First-principles data

[DFT (r2SCAN)] Ta-Ni-Al compound TaNiAl2 in P4/mmm, no. 123: density of states within about 0.2 eV of the Fermi energy = 0.432 states/eV per atom, mean Fermi velocity ⟨vF⟩ = 4.523 10⁵ m/s
[BEEF-vdW] Ti-Pt-Ag compound TiPt2Ag in I4/mmm, no. 139: density of states within about 0.2 eV of the Fermi energy = 0.469 states/eV per atom, mean Fermi velocity ⟨vF⟩ = 4.504 10⁵ m/s, directionally averaged bare plasma frequency = 4.353 eV, in-plane Drude plasma frequency = 3.797 eV, free-carrier plasma energy in the c direction = 5.292 eV, direction-averaged ρλ = 13.29 10⁻¹⁶ Ω m²
[DFT (r2SCAN)] In4NPAs2 in P3m1: density of states within about 0.2 eV of the Fermi energy = 0.080 states/eV per atom
[DFT-PBEsol] NaZrS2 in R-3m, (11-20) surface, 5.4 Å film: density of states within about 0.2 eV of the Fermi energy = 0.329 states/eV per atom
[rMS-RPBEl] zinc tin hydride ZnSnH6 in R-3, no. 148 (remark: doubtful): density of states within about 0.2 eV of the Fermi energy = 0.118 states/eV per atom
[hybrid DFT (HSE06)] Sr-La-Cu-In compound SrLaCuIn in F-43m, no. 216, cell parameters taken from SrLaAuIn: density of states within about 0.2 eV of the Fermi energy = 0.663 states/eV per atom, mean Fermi velocity ⟨vF⟩ = 4.325 10⁵ m/s
[r2SCAN+rVV10+SOC] Hf-Zr-Ru-Rh compound HfZrRuRh in F-43m, no. 216, (110) slab, film thickness 4.6 Å: density of states within about 0.2 eV of the Fermi energy = 0.686 states/eV per atom
[WC] SrCo3O4 in Cmmm: density of states within about 0.2 eV of the Fermi energy = 1.026 states/eV per atom, spin polarisation near the Fermi level = -92.89 %, maximum spin magnetic moment on a single atom = 2.049 μ_B
[DFT (r2SCAN)] Nb-Au-Al compound NbAuAl2 in P4/mmm, no. 123, biaxial ε∥ = -2%, (100) plane: density of states within about 0.2 eV of the Fermi energy = 0.317 states/eV per atom, mean Fermi velocity ⟨vF⟩ = 5.207 10⁵ m/s, energy relative to the unstrained structure = 10.21 meV per atom, average in-plane stress (σxx + σyy)/2 (tensile > 0) = -5.110 GPa
[DFT (r2SCAN)] calcium copper silicide Ca2Cu3Si in R-3m, no. 166: density of states within about 0.2 eV of the Fermi energy = 0.426 states/eV per atom, directionally averaged bare plasma frequency = 4.953 eV, in-plane Drude plasma frequency = 4.379 eV, free-carrier plasma energy in the c direction = 5.936 eV, direction-averaged ρλ = 13.58 10⁻¹⁶ Ω m², bulk resistivity × MFP, basal plane = 16.61 10⁻¹⁶ Ω m²
[DFT-PBEsol] hafnium telluride Hf5Te4 in I4/m, no. 87: density of states within about 0.2 eV of the Fermi energy = 0.529 states/eV per atom
[DFT (r2SCAN)] Sc-Cu compound ScCu2 in P6/mmm, no. 191: density of states within about 0.2 eV of the Fermi energy = 0.648 states/eV per atom, mean Fermi velocity ⟨vF⟩ = 4.695 10⁵ m/s, directionally averaged bare plasma frequency = 5.694 eV, in-plane Drude plasma frequency = 6.235 eV, free-carrier plasma energy in the c direction = 4.418 eV, direction-averaged ρλ = 9.025 10⁻¹⁶ Ω m²
[DFT-PBEsol] Ta-Mo compound Ta5Mo in Cmmm, no. 65, at a pressure of 12 GPa: density of states within about 0.2 eV of the Fermi energy = 1.055 states/eV per atom
[PBEsol+SOC] Ir2CuZn in C2/m: density of states within about 0.2 eV of the Fermi energy = 0.719 states/eV per atom
[DFT-PBEsol] Ru-Cu-Ti compound RuCuTi2 in Fm-3m, no. 225: density of states within about 0.2 eV of the Fermi energy = 0.790 states/eV per atom, mean Fermi velocity ⟨vF⟩ = 3.216 10⁵ m/s, G_Hill = 42.98 GPa, Hill Young's modulus EH = 119.8 GPa, elastic stiffness coefficient c11 = 208.3 GPa, elastic stiffness coefficient c12 = 177.0 GPa
[DFT (r2SCAN)] Ti3Si in Pm-3m (remark: doubtful: the average over energy may be far from the value at the Fermi level itself, and can even change the other way): density of states within about 0.2 eV of the Fermi energy = 1.014 states/eV per atom
[DFT-PBEsol] Ca-Au-In compound CaAuIn in Pnma, no. 62, (100) slab, film thickness 14.6 Å: density of states within about 0.2 eV of the Fermi energy = 0.495 states/eV per atom
[DFT (LDA)] magnesium zirconium nitride MgZr3N in Pm-3m, no. 221: density of states within about 0.2 eV of the Fermi energy = 0.464 states/eV per atom, G_Hill = 73.72 GPa, Hill Young's modulus EH = 188.8 GPa, elastic stiffness coefficient c11 = 250.5 GPa, elastic stiffness coefficient c12 = 89.58 GPa, elastic stiffness coefficient c44 = 69.54 GPa
[optB88-vdW] zinc silver silicide Zn5AgSi in P4/mmm, no. 123: density of states within about 0.2 eV of the Fermi energy = 0.243 states/eV per atom
[HSE12s] CsCl-type CdO: density of states within about 0.2 eV of the Fermi energy = 0.048 states/eV per atom
[rSCAN] Ti-Ag compound Ti2Ag in I4/mmm, no. 139, ε_[100] = -1%, uniaxial: density of states within about 0.2 eV of the Fermi energy = 0.659 states/eV per atom, mean Fermi velocity ⟨vF⟩ = 3.456 10⁵ m/s, energy relative to the unstrained structure = 0.604 meV per atom, longitudinal stress in uniaxial tension (+) or compression (−) = -1.081 GPa
[hybrid DFT (HSE06)] Hf-Fe-Ir compound Hf2FeIr3 in Cmmm, no. 65, ε_[001] = +0.75%, uniaxial: density of states within about 0.2 eV of the Fermi energy = 0.328 states/eV per atom, spin polarisation near the Fermi level = -29.98 %, maximum spin magnetic moment on a single atom = 3.148 μ_B
[vdW-DF] Ti-Fe-Rh compound TiFe2Rh in F-43m, no. 216: density of states within about 0.2 eV of the Fermi energy = 0.522 states/eV per atom, mean Fermi velocity ⟨vF⟩ = 2.672 10⁵ m/s, spin polarisation near the Fermi level = -49.58 %, maximum spin magnetic moment on a single atom = 2.761 μ_B
[vdW-DF-cx] platinum aluminum silicide PtAlSi in F-43m, no. 216: density of states within about 0.2 eV of the Fermi energy = 0.337 states/eV per atom, mean Fermi velocity ⟨vF⟩ = 9.176 10⁵ m/s